Sr2InTeS5 (Cmc21) was studied in r²SCAN+rVV10, where its formation energy relative to the convex hull equals 81 meV/atom, its cohesive energy per atom equals 3.98 eV atom⁻¹, its density of states at the Fermi level equals 0.05 per eV per atom, its bare electronic specific heat coefficient γ equals 1.08 mJ/(mol K²), its mass per unit volume equals 4.26 g/cc and its formation energy with SOC equals -1.269 eV atom⁻¹.

Ca3Au2Bi (P-3m1, #164) was studied in r²SCAN, where its formation energy relative to the convex hull equals 57 meV/atom, its cohesive energy per atom equals 3.44 eV atom⁻¹, its density of states at the Fermi level equals 0.27 per eV per atom, its bare electronic specific heat coefficient γ equals 3.78 mJ/(mol K²), its mass per unit volume equals 7.61 g/cc and its formation energy with SOC equals -0.863 eV atom⁻¹.

Within r²SCAN+rVV10, Sr7Bi3N2 (Cmmm) is found to have a formation energy relative to the convex hull of 67 meV/atom, a cohesive energy per atom of 3.60 eV atom⁻¹, a density of states at the Fermi level of 0.50 per eV per atom, a bare electronic specific heat coefficient γ of 14.2 mJ/(mol K²), a mass per unit volume of 5.94 g/cc and a formation energy with SOC of -1.030 eV atom⁻¹.

Within r²SCAN, La2Pt3 (Cmce, #64) is found to have a formation energy relative to the convex hull of 40 meV/atom, a cohesive energy per atom of 6.15 eV atom⁻¹, a density of states at the Fermi level of 0.45 per eV per atom, a bare electronic specific heat coefficient γ of 5.25 mJ/(mol K²), a mass per unit volume of 12.63 g/cc and a formation energy with SOC of -1.145 eV atom⁻¹.

Within r²SCAN, Sc4Ir2Si (R-3m, #166) is found to have a formation energy relative to the convex hull of 100 meV/atom, a cohesive energy per atom of 5.87 eV atom⁻¹, a density of states at the Fermi level of 0.43 per eV per atom, a bare electronic specific heat coefficient γ of 7.07 mJ/(mol K²), a mass per unit volume of 7.48 g/cc and a formation energy with SOC of -0.858 eV atom⁻¹.

Within r²SCAN+rVV10, InNbTe2 (P-6m2, #187) is found to have a formation energy relative to the convex hull of 105 meV/atom, a cohesive energy per atom of 3.98 eV atom⁻¹, a density of states at the Fermi level of 0.49 per eV per atom, a bare electronic specific heat coefficient γ of 4.60 mJ/(mol K²), a mass per unit volume of 6.74 g/cc and a formation energy with SOC of -0.372 eV atom⁻¹.

Within r²SCAN, La3Ni8Ga (R3m, #160) is found to have a formation energy relative to the convex hull of 77 meV/atom, a cohesive energy per atom of 4.59 eV atom⁻¹, a density of states at the Fermi level of 0.59 per eV per atom, a bare electronic specific heat coefficient γ of 16.8 mJ/(mol K²) and a mass per unit volume of 8.60 g/cc.

Pt6Ag5 (C2/m) was studied in r²SCAN, where its formation energy relative to the convex hull equals 38 meV/atom, its cohesive energy per atom equals 4.44 eV atom⁻¹, its density of states at the Fermi level equals 0.62 per eV per atom, its bare electronic specific heat coefficient γ equals 16.2 mJ/(mol K²), its mass per unit volume equals 16.09 g/cc and its formation energy with SOC equals -0.024 eV atom⁻¹.